With EAM (force field), we obtain for L10 AgPd a volume of 16 Å³/atom.

Calculations on NaBa2NH2 (#166) with r²SCAN+rVV10 yield a density of 4.28 g/cm³, an energy above competing phases of 52 meV/atom and a cohesive energy of 3.06 eV/atom.

Calculations on Zr2C (#205) with DFT (PBE) yield a density of 6.64 g/cm³, an energy above competing phases of 341 meV/atom, a cohesive energy of 7.07 eV/atom and a states at Fermi level of 0.91 per eV per atom.

With RPBE, we obtain for 4H-Ge (0001) (slab thickness 13.3 Å, H-passivated) a surface electron affinity of 4.3 eV.

Experiment gives unstrained In2Ge2O7 (C2/m) a band gap of 4.43 eV. Calculations on In2Ge2O7 (Fd-3m) (+3.6% biaxial strain in the (001) plane, other dimensions held) with HSE06@PBE yield a calculated smallest direct gap of 2.217 eV.

Calculations on GaAlP2 (P3m1) (+1% uniaxial strain along [0001]) with DFT (PBE) yield a volume of 21 Å³/atom.

Calculations on TlCrOF2 (P4/mmm) with r2SCAN meta-GGA yield a density of 7.97 g/cm³ and a cohesive energy of 4.21 eV/atom.

Calculations on NaTlSe2 (#140) with HSEsol yield a net magnetic moment of 0.0 μB/atom.

In experiments on ZnSe (P63mc), the band gap is 2.83 eV (wurtzite, 300 K, direct). With G0W0 with the Wannier-Mott model (from r²SCAN), we obtain for 2H-ZnSe (remark: with the Wannier-Mott model standing in for that equation) a calculated optical gap by G0W0 and the Bethe-Salpeter equation of 2.74 eV.

With DFT (PBE), we obtain for HfSnGe2O8 (#119) a formation energy of -2.0 eV/atom.

Calculations on BAlN2 (P3m1) with DFT (PBEsol) (remark: without LO-TO splitting) yield a highest zone-center phonon frequency of 1019 cm-1.

Calculations on PbSnI4 (#25) with r2SCAN meta-GGA yield a density-of-states mass of the electrons of 0.81 mₑ, an electron mass in the lightest direction of 0.09 mₑ, an electron mass in the heaviest direction of 8.14 mₑ, an electrons' distance to the next band at their edge of 0.30 eV, a density-of-states mass of the holes of 0.99 mₑ and a hole mass in the lightest direction of 0.36 mₑ.